Computed values

sapphire (aluminum(III) oxide), Hf-Si pair (Hf(Al)–Si(Al)) by r2SCAN meta-GGA -> (2+/0) charge transition level above the VBM 4.67 eV, (0/2-) charge transition level above the VBM 6.64 eV
CuSr₂O₂Br (R3̄m), Li replacing Sr (Li(Sr)) by DD-RSH-CAM -> (0/-) charge transition level above the VBM 2.88 eV, (0/-) charge transition level below the CBM 2.64 eV
orthorhombic indium orthovanadate, vanadium-on-In antisite by HSE06 hybrid DFT -> (2+/+) charge transition level above the VBM 0.72 eV, (2+/+) charge transition level below the CBM 3.99 eV, (+/0) charge transition level above the VBM 2.25 eV, (+/0) charge transition level below the CBM 2.46 eV, (0/-) charge transition level above the VBM 4.02 eV, (0/-) charge transition level below the CBM 0.69 eV
a-HfO₂, Ti at an interstitial site (Tiᵢ), arithmetic mean over sites by r2SCAN meta-GGA (remark: the same calculation in HSE06 failed its lab check; a learned potential made the glass) -> (4+/3+) charge transition level above the VBM 2.26 eV, (3+/2+) charge transition level above the VBM 3.12 eV, (2+/+) charge transition level above the VBM 3.55 eV, (+/0) charge transition level above the VBM 3.86 eV, (2+/0) charge transition level above the VBM 3.71 eV